Computed values

crystal & space group & theory & result \\
\hline
In$_{2}$SiGeO$_{7}$ & #8 & GGA-PBEsol & cell volume V (22 atoms) 274.5 Å³ \\
In$_{2}$BaPo$_{4}$ & #97 & DFT-LDA & cell volume V 526.5 Å³; number of formula units Z 2 \\